[r²SCAN+U] LiMn4O8 (space group P212121): avg. Bader vol. (Li) = 3.1 Å³, avg. Bader vol. (Mn) = 7.0 Å³, avg. Bader vol. (O) = 13.2 Å³
[r2SCAN] CdGeO3 (space group C2/c): shear modulus of elasticity = 40.5 GPa, E = 108 GPa, transverse contraction ratio = 0.33, theoretical density = 5.94 g cm⁻³, bulk modulus under hydrostatic loading = 102 GPa, universal anisotropy index A^U = 0.55 [observed: density 5.7 g/cm³ (diopside type, direct density measurement)]
[r2SCAN] M-YTaO4 (space group C2/c): maximum polar-mode LO frequency ωLO = 834 1/cm
[r2SCAN] Ti4AuIn (space group Cmmm): mean atomic volume = 17.6 Å³/atom